Computed values

NaHfCl14 in P1 by r2SCAN+rVV10 -> cohesive energy with spin-orbit coupling 2.57 eV/atom
Li4RhOsO6 in C2 by r2SCAN -> cohesive energy with spin-orbit coupling 4.72 eV/atom
TaP4S6Cl5 in P-1 by r2SCAN+rVV10 -> cohesive energy with spin-orbit coupling 3.67 eV/atom
LaRh2IrB in P4/mmm by r2SCAN -> cohesive energy with spin-orbit coupling 6.05 eV/atom
Na4WO2N2 in P-1 by r2SCAN -> cohesive energy with spin-orbit coupling 4.32 eV/atom
C9H6O3W in P2_1/m by r2SCAN+rVV10 -> cohesive energy with spin-orbit coupling 5.50 eV/atom
ZnIr2S4 in Fd-3m by r2SCAN -> cohesive energy with spin-orbit coupling 4.35 eV/atom
Hf(SO4)2·4H2O in Fddd by r2SCAN+rVV10 -> cohesive energy with spin-orbit coupling 4.44 eV/atom
CaMgTaN3 in P2_1/m by r2SCAN -> cohesive energy with spin-orbit coupling 5.62 eV/atom